Calculated properties

## CuP4S3I (Cmce)
r2SCAN+rVV10 results
E_f: -0.21 eV per atom

## manganese antimony telluride (MnSb2Te4) (C2/m)
HSE results
theoretical minimum vertical gap between the valence and conduction bands: 1.10 eV
theoretical fundamental gap including spin–orbit effects: 0.91 eV

## MgPd6Bi (P4/mmm)
PBEsol + SOC results
free-carrier plasma frequency: 3.5 eV
rms Fermi velocity √⟨v_F²⟩: 0.33 ×10⁶ m/s
ω_log: 10 meV
coupling-weighted RMS phonon energy: 12 meV
EPC constant λ × second moment of the phonon energy ⟨ω²⟩: 47 meV²
λ-weighted median phonon energy: 10 meV

## RbAu2PSe4 (I222), +2.25% biaxial strain in the (001) plane, other dimensions held
DD-r2SCANH+SOC results
theoretical lowest direct bandgap: 2.877 eV

## Bi2TeS2 (R3m)
r2SCAN+rVV10 results
in-plane (ab) hole effective mass: 0.61 m_e
effective hole mass along the crystallographic c axis: 1.1 m_e

## Mg4CoSTe4 (I-4)
r²SCAN results
remark: doubtful
hole effective mass (harmonic mean over directions): 0.565 m_e

## BaCo(PO4)2 (R-3)
r2SCAN+U results
maximum phonon frequency: 1110 cm^-1
⟨ωph⟩: 477 cm^-1
TD derived from the average phonon frequency: 916 K
max. phononic bandgap width: 263 cm^-1
vibrational energy at 0 K: 88.8 meV per atom
specific heat at constant volume at 298 K: 0.510 J/(g K)

## C6H6CoNO3P (P-1)
r2SCAN+rVV10 shifted to the HSE06 gap results
static refractive index n(0): 1.73
optical dielectric constant: 3.00
n at 589 nm: 1.76
Δn (long-wavelength limit): 0.285
optical birefringence at 589 nm: 0.316
Abbe number Vd: 33

## Ca2La3Sn3 (P63/mcm)
r²SCAN results
11 component of the elastic stiffness tensor in Voigt notation: 99.7 GPa
12 component of the elastic stiffness tensor in Voigt notation: 33.1 GPa
13 component of the elastic stiffness tensor in Voigt notation: 15.7 GPa
33 component of the elastic stiffness tensor in Voigt notation: 80.0 GPa
44 component of the elastic stiffness tensor in Voigt notation: 25.6 GPa

## Ta4ReS10 (Cm), on the lattice of Ta4ReSe10
HSE results
DOS within ~0.4 eV of EF: 0.152 states/eV per atom
degree of spin polarisation around EF: -8.80 %
maximum atom-resolved spin moment: 0.511 μ_B

## platinum diarsenide (PtAs2) (Pa-3), electrons
HSE06 + SOC results
S (900 K, doping 1e+18 cm⁻³): -146 uV/K
S (900 K, doping 1e+19 cm⁻³): -331 uV/K
S (900 K, doping 1e+20 cm⁻³): -188 uV/K
S (900 K, doping 1e+21 cm⁻³): -107 uV/K

## Ti2Si3S (Cmcm)
r²SCAN results
ρ: 4.03 g/cm^3
energy of cohesion: 5.18 eV per atom
DOS(EF): 0.198 per eV per atom